Compound, Symmetry, System, Theory, Remark, Result
AlGa7P8, "F-43m, No. 216", -, a fit to the RPA's screening (on r2SCAN's bands), -, inverse range of the screening 1.24 Å⁻¹
BeCrSnF6, P1, -, r2SCAN+U+rVV10, -, mean electron effective mass 2.10 electron masses
Ga3Ir4MnY2, "P-4m2, No. 115", -, r²SCAN, -, bulk modulus 150 GPa
In9Mg3Sr, "C2/m, No. 12", -, r²SCAN, -, wavelength (dip in reflectance) 650 nm; reflectance (dip in reflectance) 78 %
Ag2Mn3S6, "C2/m, No. 12", -, r²SCAN, -, field gradient Vzz (Ag) -8.97 ×10²¹ V/m²; field gradient's asymmetry (Ag) 0.26
C6H6BrNO, P21/c, -, r2SCAN+rVV10, -, field gradient Vzz (O) 25.3 ×10²¹ V/m²; field gradient's asymmetry (O) 0.54; quadrupole coupling size (O) 15.6 MHz; highest NQR line (O) 4.46 MHz; field gradient Vzz (N) 3.31 ×10²¹ V/m²; field gradient's asymmetry (N) 0.24
Hg (10-10) surface, "P6/mmm, No. 191", Hg termination above Hg, r²SCAN, -, outer atoms move out from slab middle (Hg) -0.02 Å
GeO4Zr, "I4_1md, No. 109", lattice fixed to that of ZrPbO4, GGA-PBEsol, -, lowest optical phonon at the zone centre (negative if imaginary) -226.5 cm⁻¹
GaRhSc2, "Fm-3m, No. 225", -, r²SCAN, -, states at the Fermi level 0.50 per eV per atom
Co7Si6Zr4, "Im-3m, No. 229", -, r²SCAN, "metallic, and in good metals electrons carry most of the heat", bulk over shear modulus 1.51; longitudinal sound speed 7.19 km/s; transverse sound speed 4.26 km/s; mean sound speed 4.72 km/s; Debye temperature 592 K; minimum lattice thermal conductivity 1.5 W/(m K)
Ni4ZnZr, "F-43m, No. 216", -, r²SCAN, -, density 8.60 g/cm³; energy above competing phases -21 meV/atom; cohesive energy 4.70 eV/atom; states at Fermi level 0.57 per eV per atom
La2SnZn, "Fm-3m, No. 225", -, r²SCAN, -, formation energy -0.60 eV per atom
CaLa2O6Ru, "P2_1/c, No. 14", -, HSE06, doubtful, calculated widest gap near the Fermi level 1.984 eV
CdO5Zn4, "Immm, No. 71", [010] axis strained uniaxially by +1.5%, LDA, -, volume 10.1 Å³ per atom
TiVMoO6, P42nm, -, r2SCAN+U and HSE06, has imaginary modes, electronic permittivity 6.86; refractive index 2.62; birefringence 0.029; reflectance below the gap 0.200; electronic polarisability 15.2 Å³ per formula unit; highest polar longitudinal frequency 860 cm-1
FeRhSc2, "P4/mmm, No. 123", -, r²SCAN, -, permittivity at 633 nm (ε1) 0.56; permittivity at 633 nm (ε2) 14